Computed values

When MgFeV(P2O7)2 (P1) is calculated with r2SCAN+U, the second-order elastic constant C11 is 148 GPa, the second-order elastic constant C12 is 48.3 GPa, the second-order elastic constant C13 is 44.4 GPa, the second-order elastic constant C22 is 134 GPa, the second-order elastic constant C23 is 49.9 GPa and the second-order elastic constant C33 is 113 GPa.
We ran r2SCAN on Fe2NbIn (P4/mmm, No. 123) and found that its second-order elastic constant C11 is 254 GPa, its second-order elastic constant C12 is 53.6 GPa, its second-order elastic constant C13 is 109 GPa, its second-order elastic constant C33 is 163 GPa, its second-order elastic constant C44 is 101 GPa and its second-order elastic constant C66 is 63.0 GPa.
When Zr6ZnBi2 (P-62m, No. 189) is calculated with r2SCAN, the second-order elastic constant C11 is 191 GPa, the second-order elastic constant C12 is 78.3 GPa, the second-order elastic constant C13 is 72.4 GPa, the second-order elastic constant C33 is 149 GPa and the second-order elastic constant C44 is 68.1 GPa.
When V2Co3Ga3 (Immm, No. 71) is calculated with r2SCAN, the second-order elastic constant C44 is 84.6 GPa, the second-order elastic constant C55 is 131 GPa and the second-order elastic constant C66 is 100 GPa.
We ran r2SCAN on AlCrS3 (Pnma) and found that its second-order elastic constant C11 is 58.4 GPa, its second-order elastic constant C12 is 21.7 GPa, its second-order elastic constant C13 is 37.9 GPa, its second-order elastic constant C22 is 133 GPa, its second-order elastic constant C23 is 15.8 GPa and its second-order elastic constant C33 is 67.5 GPa.
We ran r2SCAN on Pb3Ho2Sn3S12 (Pmc2_1, No. 26) and found that its second-order elastic constant C44 is 30.4 GPa, its second-order elastic constant C55 is 32.2 GPa and its second-order elastic constant C66 is 38.7 GPa.
We ran r2SCAN+rVV10 on C6H5BKN3 (P-1, No. 2) and found that its second-order elastic constant C45 is 0.4 GPa, its second-order elastic constant C46 is 0.1 GPa and its second-order elastic constant C56 is 0.0 GPa.
When KHC2O4 (P2_1/c, No. 14) is calculated with r2SCAN+rVV10, the second-order elastic constant C44 is 13.3 GPa, the second-order elastic constant C55 is 31.1 GPa, the second-order elastic constant C66 is 14.3 GPa, the second-order elastic constant C15 is 22.2 GPa, the second-order elastic constant C25 is 3.2 GPa and the second-order elastic constant C35 is 25.2 GPa.
We ran r2SCAN on BaAuF6 (P-1, No. 2) and found that its second-order elastic constant C11 is 85.2 GPa, its second-order elastic constant C12 is 29.7 GPa, its second-order elastic constant C13 is 29.2 GPa, its second-order elastic constant C22 is 55.1 GPa, its second-order elastic constant C23 is 32.8 GPa and its second-order elastic constant C33 is 63.4 GPa.
We ran r2SCAN+U on MgV4O10 (P-1) and found that its second-order elastic constant C24 is -1.0 GPa, its second-order elastic constant C25 is -7.0 GPa, its second-order elastic constant C26 is 15.5 GPa, its second-order elastic constant C34 is 1.8 GPa, its second-order elastic constant C35 is 4.9 GPa and its second-order elastic constant C36 is 8.1 GPa.
When K2AuAsS4 (P2_1/m, No. 11) is calculated with r2SCAN+rVV10, the second-order elastic constant C11 is 34.5 GPa, the second-order elastic constant C12 is 6.8 GPa, the second-order elastic constant C13 is 14.4 GPa, the second-order elastic constant C22 is 52.2 GPa, the second-order elastic constant C23 is 10.2 GPa and the second-order elastic constant C33 is 52.4 GPa.
When Pd4Ga3Si (R3, No. 146) is calculated with r2SCAN, the second-order elastic constant C11 is 223 GPa, the second-order elastic constant C12 is 99.3 GPa, the second-order elastic constant C13 is 107 GPa, the second-order elastic constant C33 is 247 GPa, the second-order elastic constant C44 is 59.9 GPa and the second-order elastic constant C14 is 2.7 GPa.
We ran r2SCAN on Ho5S7 (C2/m, No. 12) and found that its second-order elastic constant C11 is 138 GPa, its second-order elastic constant C12 is 57.2 GPa, its second-order elastic constant C13 is 61.5 GPa, its second-order elastic constant C22 is 166 GPa, its second-order elastic constant C23 is 46.9 GPa and its second-order elastic constant C33 is 141 GPa.
When C12H8CuN10 (P2_1/c, No. 14) is calculated with r2SCAN+rVV10, the second-order elastic constant C44 is 1.2 GPa, the second-order elastic constant C55 is 4.7 GPa, the second-order elastic constant C66 is 9.6 GPa, the second-order elastic constant C15 is 1.3 GPa, the second-order elastic constant C25 is -0.9 GPa and the second-order elastic constant C35 is -5.1 GPa.
When Ba2Sr2CaTi5O15 (Pm, No. 6) is calculated with r2SCAN, the second-order elastic constant C44 is 82.9 GPa, the second-order elastic constant C55 is 51.1 GPa, the second-order elastic constant C66 is 110 GPa, the second-order elastic constant C15 is -11.4 GPa, the second-order elastic constant C25 is -6.9 GPa and the second-order elastic constant C35 is -40.4 GPa.
When Ti4TaMn (C2/m, No. 12) is calculated with r2SCAN, the second-order elastic constant C44 is 51.0 GPa, the second-order elastic constant C55 is 64.1 GPa, the second-order elastic constant C66 is 74.8 GPa, the second-order elastic constant C15 is 9.2 GPa, the second-order elastic constant C25 is -5.6 GPa and the second-order elastic constant C35 is -1.3 GPa.
When Ag3Sc3HfSe8 (R-3m) is calculated with r2SCAN, the second-order elastic constant C11 is 113 GPa, the second-order elastic constant C12 is 37.3 GPa, the second-order elastic constant C13 is 39.3 GPa, the second-order elastic constant C33 is 74.3 GPa, the second-order elastic constant C44 is 5.9 GPa and the second-order elastic constant C14 is -3.1 GPa.
We ran r2SCAN on ScSnF7 (P2_1, No. 4) and found that its second-order elastic constant C44 is 39.3 GPa, its second-order elastic constant C55 is 22.3 GPa, its second-order elastic constant C66 is 91.5 GPa, its second-order elastic constant C15 is 0.6 GPa, its second-order elastic constant C25 is -4.2 GPa and its second-order elastic constant C35 is -10.1 GPa.
When YScCuZn (F-43m, No. 216) is calculated with r2SCAN, the second-order elastic constant C11 is 112 GPa, the second-order elastic constant C12 is 59.9 GPa and the second-order elastic constant C44 is 39.2 GPa.
When ordered LaIn0.25Al0.75 (R-3m, No. 166) is calculated with r2SCAN, the second-order elastic constant C11 is 105 GPa, the second-order elastic constant C12 is 31.2 GPa, the second-order elastic constant C13 is 18.8 GPa, the second-order elastic constant C33 is 116 GPa, the second-order elastic constant C44 is 24.9 GPa and the second-order elastic constant C14 is -16.8 GPa.
When Ga3SiCN3 (Pm, No. 6) is calculated with r2SCAN, the second-order elastic constant C11 is 451 GPa, the second-order elastic constant C12 is 82.2 GPa, the second-order elastic constant C13 is 88.1 GPa, the second-order elastic constant C22 is 402 GPa, the second-order elastic constant C23 is 125 GPa and the second-order elastic constant C33 is 398 GPa.
We ran r2SCAN on ordered Cd0.5Zn0.5O (Pmn2_1, No. 31) and found that its second-order elastic constant C44 is 46.3 GPa, its second-order elastic constant C55 is 40.8 GPa and its second-order elastic constant C66 is 13.1 GPa.
When Sr5Ag2Ga (I4/mcm, No. 140) is calculated with r2SCAN, the second-order elastic constant C11 is 39.2 GPa, the second-order elastic constant C12 is 20.1 GPa, the second-order elastic constant C13 is 18.3 GPa, the second-order elastic constant C33 is 33.5 GPa, the second-order elastic constant C44 is 11.4 GPa and the second-order elastic constant C66 is 15.6 GPa.
We ran r2SCAN on GdGa (Cmcm, No. 63) and found that its second-order elastic constant C11 is 83.1 GPa, its second-order elastic constant C12 is 49.3 GPa, its second-order elastic constant C13 is 52.1 GPa, its second-order elastic constant C22 is 131 GPa, its second-order elastic constant C23 is 30.8 GPa and its second-order elastic constant C33 is 131 GPa.
We ran r2SCAN on La3Ir2Cu4 (C2/m) and found that its second-order elastic constant C11 is 108 GPa, its second-order elastic constant C12 is 85.1 GPa, its second-order elastic constant C13 is 66.9 GPa, its second-order elastic constant C22 is 140 GPa, its second-order elastic constant C23 is 82.2 GPa and its second-order elastic constant C33 is 123 GPa.
When Ca2ScSbO6 (P2_1/c, No. 14) is calculated with r2SCAN, the second-order elastic constant C46 is 1.7 GPa.
We ran r2SCAN on RhTi2S4 (C2/m, No. 12) and found that its second-order elastic constant C46 is 8.7 GPa.
We ran r2SCAN+rVV10 on C12H9I2N3Pb (Cc, No. 9) and found that its second-order elastic constant C11 is 16.0 GPa, its second-order elastic constant C12 is 6.1 GPa, its second-order elastic constant C13 is 7.4 GPa, its second-order elastic constant C22 is 29.7 GPa, its second-order elastic constant C23 is 14.7 GPa and its second-order elastic constant C33 is 19.7 GPa.
When C3H6N8Na2O4 (P-1, No. 2) is calculated with r2SCAN+rVV10, the second-order elastic constant C45 is -0.9 GPa, the second-order elastic constant C46 is -7.3 GPa and the second-order elastic constant C56 is -0.3 GPa.
When LiBaSb (P6_3/mmc, No. 194) is calculated with r2SCAN+rVV10, the second-order elastic constant C11 is 73.6 GPa, the second-order elastic constant C12 is 13.1 GPa, the second-order elastic constant C13 is 20.4 GPa, the second-order elastic constant C33 is 49.5 GPa and the second-order elastic constant C44 is 28.3 GPa.
When La8NiSn2 (C2/m, No. 12) is calculated with r2SCAN, the second-order elastic constant C46 is -0.9 GPa.
We ran r2SCAN+rVV10 on Ba3Ga2As4 (C2/c, No. 15) and found that its second-order elastic constant C44 is 17.2 GPa, its second-order elastic constant C55 is 14.2 GPa, its second-order elastic constant C66 is 24.9 GPa, its second-order elastic constant C15 is -11.4 GPa, its second-order elastic constant C25 is -3.1 GPa and its second-order elastic constant C35 is 12.0 GPa.